Computed values

Compound  Symmetry  Theory  Remark  Result
Ba2AlGeF2  P63/mmc  r2SCAN+rVV10  -  unit cell volume (Z = 2) 287.0 Å³
hexagonal LaCu2Ga3  P6/mmm  BLYP  -  unit cell volume 114.1 Å³; number of atoms in the cell 6
Heusler TiFe2Ga  -  DFT-LDA  -  unit cell volume (16 atoms) 184.3 Å³; volume per atom 11.52 Å³
D022 TaGa3  -  DFT (PBE)  -  unit cell volume 129.3 Å³; number of formula units Z 2
trigonal Al2NP  P3m1  DFT-LDA  -  unit cell volume 176.6 Å³; number of formula units Z 3; volume per atom 14.72 Å³
rhombohedral PdPt3Se8  R-3m  r2SCAN+rVV10  -  unit cell volume (hexagonal axes) 811.4 Å³; number of atoms in the cell 36; volume per atom 22.54 Å³
Zn2Ga2Sn2Sb5As  C2  r2SCAN meta-GGA  -  unit cell volume 712.0 Å³; number of atoms in the cell 24; volume per atom 29.67 Å³
tetragonal CaPt2Ga2  I4/mmm  r2SCAN meta-GGA  -  unit cell volume (Z = 2) 190.1 Å³
tetragonal Hf2WAu  P4/mmm  HSE12s  -  unit cell volume (4 atoms) 76.12 Å³
rhombohedral Cs2MnW3O12  R-3m  r2SCAN+U  -  unit cell volume (hexagonal axes, Z = 3) 789.5 Å³; volume per atom 14.62 Å³
TaSn3S2Se6  P2/m  rVV10  -  unit cell volume 309.9 Å³; number of formula units Z 1; volume per atom 25.83 Å³
hexagonal Pd2InTe  P-6m2  DFT (PBEsol)  -  unit cell volume 80.60 Å³; number of atoms in the cell 4
monoclinic Cd6S3Se2Te  Cm  Stillinger-Weber (force field)  -  unit cell volume 652.2 Å³; number of atoms in the cell 24; volume per atom 27.17 Å³
IrS2  Pnma  r2SCAN+rVV10  -  unit cell volume 399.6 Å³; number of formula units Z 8
tetragonal AgTl  P4/mmm  r2SCAN meta-GGA  doubtful: it relaxed to a cell whose proportions differ from the given one's by over 8%  unit cell volume (2 atoms) 45.70 Å³
orthorhombic Hg2Cd3S2Te3  Imm2  r2SCAN+SOC  -  unit cell volume 620.5 Å³; number of atoms in the cell 20; volume per atom 31.03 Å³
tetragonal MgSn4S2Te3  I4/mmm  PET-OMat-S (machine-learned potential)  -  unit cell volume (20 atoms) 570.7 Å³
Y7NiSe5  Cmcm  r2SCAN meta-GGA  -  unit cell volume (52 atoms) 1279 Å³
tetragonal NbNi2Al5  I4/mmm  MACE-MPA-0 (machine-learned potential)  -  unit cell volume 221.5 Å³; number of atoms in the cell 16; volume per atom 13.84 Å³
monoclinic Ta3Hf2MnSb2  Pm  SevenNet-l3i5 (machine-learned potential)  -  unit cell volume (8 atoms) 152.8 Å³
monoclinic Cu2Ni3Sn2  Cm  r2SCAN meta-GGA  -  unit cell volume (Z = 2) 211.0 Å³
hexagonal MgScGa  P-62m  MACE-MPA-0 (machine-learned potential)  -  unit cell volume (Z = 3) 181.5 Å³; volume per atom 20.17 Å³
rhombohedral CuAu2AgIn2  R3m  DFT (PBEsol)  -  unit cell volume (hexagonal axes) 370.1 Å³; number of formula units Z 3
monoclinic Cs3PdSn3Bi  P21/m  DFT (PBE)  -  unit cell volume (Z = 2) 712.0 Å³